DFT results

Formula	Space group	Functional	Result
Sb2PCl	#156	PBEsol	cell volume V 295.8 Å³; number of formula units Z 3; volume per atom 24.65 Å³
barium cadmium tantalum oxide Ba3CdTa2O9	#164	r²SCAN	cell volume V 218.2 Å³; number of atoms in the cell 15
vanadium tungsten carbide VWC2	#194	r²SCAN	cell volume V 154.1 Å³; number of atoms in the cell 16
δ2-MoN	-	PBE	cell volume V 40.28 Å³; number of formula units Z 2
lithium strontium osmium oxide LiSr3OsO6	#167	r²SCAN	cell volume V (hexagonal axes) 900.2 Å³; number of formula units Z 6
Ba4Mo3O12(AsO4)	#5	r²SCAN	cell volume V 798.2 Å³; number of formula units Z 2; volume per atom 16.63 Å³
Li-Pb-Sn compound Li2PbSn2	#65	r²SCAN	cell volume V (Z = 2) 228.1 Å³
ZrSn2S2Se4	#156	LDA	cell volume V (Z = 1) 211.1 Å³
potassium sodium gold telluride KNa2Au3Te3	#167	r²SCAN	cell volume V (hexagonal axes) 1624 Å³; number of formula units Z 6
Pb2ZrS4	Pbam	r²SCAN+rVV10	cell volume V 345.9 Å³; number of formula units Z 2
nickel manganese oxide NiMn2O4	#43	r²SCAN+U+rVV10	cell volume V 594.7 Å³; number of atoms in the cell 56; volume per atom 10.62 Å³
Ga3N2P	P3m1	PBEsol	cell volume V 167.7 Å³; number of atoms in the cell 12; volume per atom 13.97 Å³
Mg-Rh-Al compound MgRhAl2	#63	r²SCAN	cell volume V 267.2 Å³; number of formula units Z 4
β-Na2ThF6	-	r²SCAN	cell volume V (9 atoms) 117.5 Å³
Cd3HgS2Te2	#156	PBEsol	cell volume V 234.7 Å³; number of formula units Z 1
ZrTi2Ir2RhIn3	#38	r²SCAN	cell volume V (Z = 2) 315.9 Å³; volume per atom 17.55 Å³
potassium palladium sulfide K2PdS2	#71	optB86b-vdW	cell volume V (Z = 2) 237.4 Å³; volume per atom 23.74 Å³
L21 TiCo2Al	-	SevenNet-l3i5 (machine-learned potential)	cell volume V 198.7 Å³; number of atoms in the cell 16
V-Pd-Li compound V2PdLi	#123	MS1	cell volume V 52.58 Å³; number of atoms in the cell 4
Ba2OI2	#72	PBE	cell volume V 748.5 Å³; number of formula units Z 4; volume per atom 37.42 Å³
LiMgSbO4	#74	r²SCAN+rVV10	cell volume V 313.9 Å³; number of atoms in the cell 28; volume per atom 11.21 Å³
Ca8Mn2Se3S7	R-3m	r²SCAN+rVV10	cell volume V (hexagonal axes) 1351 Å³; number of atoms in the cell 60
MgLa2TiO6	P21/c	PBE	cell volume V (20 atoms) 249.7 Å³
Ti-Rh-Sn compound TiRhSn	#216	r²SCAN	cell volume V 232.2 Å³; number of formula units Z 4
beta-Ga2O3	C2/m	PBE	cell volume V (Z = 4) 220.1 Å³
Mg4Zn3O7	C2/m	rigid-ion Morse (force field)	cell volume V (28 atoms) 261.0 Å³
Mg-Ti-Ga compound MgTiGa2	#123	HSE06	cell volume V (Z = 1) 64.92 Å³
titanium nitride TiN	-	AM05	cell volume V (Z = 4) 74.19 Å³
platinum titanium silicide Pt2Ti3Si4	#156	r²SCAN	cell volume V 149.2 Å³; number of atoms in the cell 9
Sr16Ti6IrNbO32	#1	r²SCANh	cell volume V (56 atoms) 764.4 Å³
rock-salt InN	-	PET-OMAD-S (machine-learned potential)	cell volume V (Z = 4) 100.6 Å³; volume per atom 12.58 Å³
calcium iridium silicide CaIr5Si3	#62	r²SCAN	cell volume V (36 atoms) 545.4 Å³